Computed values

Fe3Ni4Ga (P4/mmm, no. 123)
functional: optB88-vdW
net spin moment: 1.2 μB/atom